[r2SCAN+U+rVV10] CsSrMnCl₆ (#5): magnetic moment = 4.00 μB/formula unit
[r2SCAN+rVV10] tin(IV) dichloride difluoride (#15): magnetic moment = 0.00 μB/formula unit
[DFT (r2SCAN)] ZrFe₃Si₂ (#12): magnetic moment = 0.00 μB/formula unit
[HSE06+D3] ZnGa₂SnP₄ (#7): magnetic moment = 0.00 μB/formula unit
[DFT (r2SCAN)] Zr₆OsBi₂ (#139): magnetic moment = 0.00 μB/formula unit
[r2SCAN+rVV10] EuLuCuSe3 (Cmcm) (remark: the magnetic order is undecided): magnetic moment = 7.00 μB/formula unit
[r2SCAN+rVV10] Hg2InGa3Te8 (C2): magnetic moment = 0.00 μB/formula unit
[DFT (r2SCAN)] BaSr2Ag3P3 (P6322): magnetic moment = 0.00 μB/formula unit
[DFT (r2SCAN)] Mg₂TiTa₃O₁₂ (#35) (remark: the magnetic order is undecided): magnetic moment = 0.45 μB/formula unit
[DFT (r2SCAN)] Li₃Ti₂V₂O₈ (#12): magnetic moment = 0.00 μB/formula unit
[HSE12s] dirubidium chromium tetrachloride (#139): magnetic moment = 4.00 μB/formula unit
[r2SCAN+D4] CuZnSeBr (Pmmn): magnetic moment = 0.00 μB/formula unit
[r2SCAN+U] Ba₈LuCr₇F₄₀ (#1) (remark: the magnetic order is undecided): magnetic moment = 9.00 μB/formula unit
[DFT (r2SCAN)] In₄SiO₄ (#88): magnetic moment = 0.00 μB/formula unit
[r2SCAN+rVV10] KBBr4 (I41/a): magnetic moment = 0.00 μB/formula unit
[DFT (PBEsol)] In(SH)S (Pmn21): magnetic moment = 0.00 μB/formula unit